DFT results

Task: estimate the r2SCAN result for Ba2LaB18 (space group P4/mmm).
Answer: states at the Fermi level per eV per atom of its element (Ba 5d) 0.11, states at the Fermi level per eV per atom of its element (La 5d) 0.30, states at the Fermi level per eV per atom of its element (La 4f) 0.083 and states at the Fermi level per eV per atom of its element (B 2p) 0.034

Task: estimate the r2SCAN result for Zr₄Pt₂In₅ (space group P2/m).
Answer: states at the Fermi level per eV per atom of its element (Zr 4d) 0.80, states at the Fermi level per eV per atom of its element (Pt 5d) 0.24, states at the Fermi level per eV per atom of its element (In 5s) 0.038 and states at the Fermi level per eV per atom of its element (In 5p) 0.19

Task: estimate the r2SCAN result for Sc4InSnN (space group Cmcm).
Answer: states at the Fermi level per eV per atom of its element (Sc 3d) 0.16, states at the Fermi level per eV per atom of its element (In 5s) 0.002, states at the Fermi level per eV per atom of its element (In 5p) 0.034, states at the Fermi level per eV per atom of its element (Sn 5s) 0.001, states at the Fermi level per eV per atom of its element (Sn 5p) 0.015 and states at the Fermi level per eV per atom of its element (N 2p) 0.002

Task: estimate the r2SCAN result for Pd₇AlGe₂ (space group I4/mmm).
Answer: states at the Fermi level per eV per atom of its element (Pd 4d) 0.18, states at the Fermi level per eV per atom of its element (Al 3p) 0.32, states at the Fermi level per eV per atom of its element (Ge 4s) 0.061 and states at the Fermi level per eV per atom of its element (Ge 4p) 0.37

Task: estimate the r2SCAN result for YRh₃Ge₂ (space group P6₃/mmc).
Answer: states at the Fermi level per eV per atom of its element (Y 4d) 0.36, states at the Fermi level per eV per atom of its element (Rh 4d) 0.31, states at the Fermi level per eV per atom of its element (Ge 4s) 0.031 and states at the Fermi level per eV per atom of its element (Ge 4p) 0.27

Task: estimate the r2SCAN result for CsMnN₂ (space group Cmce).
Answer: states at the Fermi level per eV per atom of its element (Mn 3d) 0.55 and states at the Fermi level per eV per atom of its element (N 2p) 0.17

Q: What does r2SCAN give for PdAl₂ (space group Pnma)?
A: The states at the Fermi level per eV per atom of its element (Pd 4d) is 0.15 and the states at the Fermi level per eV per atom of its element (Al 3p) is 0.16.

Task: estimate the r2SCAN result for AgGa₂ (space group P3̄m1).
Answer: states at the Fermi level per eV per atom of its element (Ag 4d) 0.047, states at the Fermi level per eV per atom of its element (Ga 4s) 0.076 and states at the Fermi level per eV per atom of its element (Ga 4p) 0.25

Task: estimate the r2SCAN+rVV10 result for KZr₂Se₆ (space group Immm).
Answer: states at the Fermi level per eV per atom of its element (Zr 4d) 0.042 and states at the Fermi level per eV per atom of its element (Se 4p) 0.086

Q: What does r2SCAN give for Sc₃MgO (space group Pmmm)?
A: The states at the Fermi level per eV per atom of its element (Sc 3d) is 0.92 and the states at the Fermi level per eV per atom of its element (O 2p) is 0.042.

Q: What does r2SCAN give for Sc₃IrAl₃Si₂ (space group P6̄2m)?
A: The states at the Fermi level per eV per atom of its element (Sc 3d) is 0.50, the states at the Fermi level per eV per atom of its element (Ir 5d) is 0.22, the states at the Fermi level per eV per atom of its element (Al 3p) is 0.13 and the states at the Fermi level per eV per atom of its element (Si 3p) is 0.065.

Q: What does r2SCAN give for Cs2KAg2F7 (space group I4/mmm)?
A: The states at the Fermi level per eV per atom of its element (Ag 4d) is 0.72 and the states at the Fermi level per eV per atom of its element (F 2p) is 0.16.

Q: What does r2SCAN give for La₂Ni₃RhSb₄ (space group P4̄m2)?
A: The states at the Fermi level per eV per atom of its element (La 5d) is 0.46, the states at the Fermi level per eV per atom of its element (La 4f) is 0.088, the states at the Fermi level per eV per atom of its element (Ni 3d) is 0.50, the states at the Fermi level per eV per atom of its element (Rh 4d) is 0.85, the states at the Fermi level per eV per atom of its element (Sb 5s) is 0.042 and the states at the Fermi level per eV per atom of its element (Sb 5p) is 0.28.

Task: estimate the r2SCAN result for MgZrPd₂Ag₂In₂ (space group P4̄m2).
Answer: states at the Fermi level per eV per atom of its element (Zr 4d) 0.97, states at the Fermi level per eV per atom of its element (Pd 4d) 0.18, states at the Fermi level per eV per atom of its element (Ag 4d) 0.055, states at the Fermi level per eV per atom of its element (In 5s) 0.030 and states at the Fermi level per eV per atom of its element (In 5p) 0.39

Q: What does r2SCAN+U+rVV10 give for Rb₆Mn₃Br₁₄ (space group P3)?
A: The states at the Fermi level per eV per atom of its element (Mn 3d) is 0.46 and the states at the Fermi level per eV per atom of its element (Br 4p) is 0.34.

Task: estimate the r2SCAN result for Sc₂Ir₅B₂P (space group P4/mbm).
Answer: states at the Fermi level per eV per atom of its element (Sc 3d) 0.13, states at the Fermi level per eV per atom of its element (Ir 5d) 0.22, states at the Fermi level per eV per atom of its element (B 2p) 0.079 and states at the Fermi level per eV per atom of its element (P 3p) 0.14

Q: What does r2SCAN give for Ta₃Rh₅ (space group Cmmm)?
A: The states at the Fermi level per eV per atom of its element (Ta 5d) is 0.81 and the states at the Fermi level per eV per atom of its element (Rh 4d) is 0.50.

Q: What does r2SCAN give for MgZrIrCu (space group F-43m)?
A: The states at the Fermi level per eV per atom of its element (Zr 4d) is 0.94, the states at the Fermi level per eV per atom of its element (Ir 5d) is 0.48 and the states at the Fermi level per eV per atom of its element (Cu 3d) is 0.16.

Task: estimate the r2SCAN result for Pd₁₂GaSn₃ (space group P4/mmm).
Answer: states at the Fermi level per eV per atom of its element (Pd 4d) 0.59, states at the Fermi level per eV per atom of its element (Ga 4s) 0.21, states at the Fermi level per eV per atom of its element (Ga 4p) 0.17, states at the Fermi level per eV per atom of its element (Sn 5s) 0.14 and states at the Fermi level per eV per atom of its element (Sn 5p) 0.21

Task: estimate the r2SCAN result for BaYAu2Ge2 (space group P-3m1).
Answer: states at the Fermi level per eV per atom of its element (Ba 5d) 0.56, states at the Fermi level per eV per atom of its element (Y 4d) 0.47, states at the Fermi level per eV per atom of its element (Au 5d) 0.18, states at the Fermi level per eV per atom of its element (Ge 4s) 0.016 and states at the Fermi level per eV per atom of its element (Ge 4p) 1.00

Task: estimate the r2SCAN result for Ca2Sc3Pt4 (space group P21/c).
Answer: states at the Fermi level per eV per atom of its element (Ca 3d) 0.26, states at the Fermi level per eV per atom of its element (Sc 3d) 0.75 and states at the Fermi level per eV per atom of its element (Pt 5d) 0.12

Q: What does r2SCAN+rVV10 give for Sc₂SbTe (space group P6₃/mmc)?
A: The states at the Fermi level per eV per atom of its element (Sc 3d) is 1.09, the states at the Fermi level per eV per atom of its element (Sb 5s) is 0.002, the states at the Fermi level per eV per atom of its element (Sb 5p) is 0.052, the states at the Fermi level per eV per atom of its element (Te 5s) is 0.002 and the states at the Fermi level per eV per atom of its element (Te 5p) is 0.055.

Task: estimate the r2SCAN result for Zr2Zn3Ga3 (space group Pmmm).
Answer: states at the Fermi level per eV per atom of its element (Zr 4d) 0.58, states at the Fermi level per eV per atom of its element (Zn 3d) 0.009, states at the Fermi level per eV per atom of its element (Ga 4s) 0.011 and states at the Fermi level per eV per atom of its element (Ga 4p) 0.14

Q: What does r2SCAN give for Ti2MoIn (space group P4/mmm)?
A: The states at the Fermi level per eV per atom of its element (Ti 3d) is 0.85, the states at the Fermi level per eV per atom of its element (Mo 4d) is 0.45, the states at the Fermi level per eV per atom of its element (In 5s) is 0.009 and the states at the Fermi level per eV per atom of its element (In 5p) is 0.30.

Q: What does r2SCAN give for Sc₂Zr₃Zn₃ (space group Immm)?
A: The states at the Fermi level per eV per atom of its element (Sc 3d) is 0.64, the states at the Fermi level per eV per atom of its element (Zr 4d) is 1.11 and the states at the Fermi level per eV per atom of its element (Zn 3d) is 0.014.

Task: estimate the r2SCAN result for Ca2HfNbN4 (space group P2/m).
Answer: states at the Fermi level per eV per atom of its element (Ca 3d) 0.14, states at the Fermi level per eV per atom of its element (Hf 5d) 0.19, states at the Fermi level per eV per atom of its element (Nb 4d) 0.83 and states at the Fermi level per eV per atom of its element (N 2p) 0.095

Q: What does r2SCAN give for Ir₂AgSn₄ (space group R3̄m)?
A: The states at the Fermi level per eV per atom of its element (Ir 5d) is 0.40, the states at the Fermi level per eV per atom of its element (Ag 4d) is 0.062, the states at the Fermi level per eV per atom of its element (Sn 5s) is 0.069 and the states at the Fermi level per eV per atom of its element (Sn 5p) is 0.36.

Task: estimate the r2SCAN result for VNiIr (space group Cm).
Answer: states at the Fermi level per eV per atom of its element (V 3d) 1.10, states at the Fermi level per eV per atom of its element (Ni 3d) 0.52 and states at the Fermi level per eV per atom of its element (Ir 5d) 0.36

Q: What does r2SCAN+rVV10 give for Na2PdBr5 (space group Cmcm)?
A: The states at the Fermi level per eV per atom of its element (Pd 4d) is 0.25 and the states at the Fermi level per eV per atom of its element (Br 4p) is 0.080.

Q: What does r2SCAN give for Mg₂Pd₅As (space group Pbam)?
A: The states at the Fermi level per eV per atom of its element (Pd 4d) is 0.30, the states at the Fermi level per eV per atom of its element (As 4s) is 0.13 and the states at the Fermi level per eV per atom of its element (As 4p) is 0.49.

Task: estimate the r2SCAN+rVV10 result for Sn₂BiSb₂ (space group R3̄m).
Answer: states at the Fermi level per eV per atom of its element (Sn 5s) 0.063, states at the Fermi level per eV per atom of its element (Sn 5p) 0.44, states at the Fermi level per eV per atom of its element (Bi 6s) 0.017, states at the Fermi level per eV per atom of its element (Bi 6p) 0.61, states at the Fermi level per eV per atom of its element (Sb 5s) 0.063 and states at the Fermi level per eV per atom of its element (Sb 5p) 0.23

Q: What does r2SCAN give for InRh3Te5 (space group P2/m)?
A: The states at the Fermi level per eV per atom of its element (In 5s) is 0.034, the states at the Fermi level per eV per atom of its element (In 5p) is 0.19, the states at the Fermi level per eV per atom of its element (Rh 4d) is 0.50, the states at the Fermi level per eV per atom of its element (Te 5s) is 0.059 and the states at the Fermi level per eV per atom of its element (Te 5p) is 0.28.